Calculated properties

orthorhombic RbPuOsO$_6$ (Imma) by r²SCAN => shortest Os–O distance 1.86 angstrom, shortest Pu–O distance 2.10 angstrom, shortest Rb–O distance 3.25 angstrom
rhombohedral BiMg$_2$FeO$_6$ (R3) by r2SCAN+U => shortest Fe–O distance 1.97 angstrom, shortest Mg–O distance 2.03 angstrom, shortest Bi–O distance 2.07 angstrom
La5Si3O13 (P63/m) by r²SCAN => shortest Si–O distance 1.62 angstrom, shortest La–O distance 2.33 angstrom
triclinic C$_{13}$H$_{14}$BN$_3$O (P1) by r2SCAN+rVV10 => shortest C–H distance 1.08 angstrom, shortest C–N distance 1.15 angstrom, d$_{NN}$(C–C) 1.39 angstrom, shortest C–O distance 1.42 angstrom, shortest B–O distance 1.43 angstrom